DFT results

| Compound | Space group | Functional | Remark | E − E(I-42m ordering) [meV atom⁻¹] |
|---|---|---|---|---|
| monoclinic Cd2CuScTe4 | C2 | B3PW91 | doubtful: it includes the strain energy of another functional's geometry | -1.055 |
| orthorhombic CdHg2MgSe4 | Amm2 | MACE-MPA-0 (machine-learned potential) | - | 0.720 |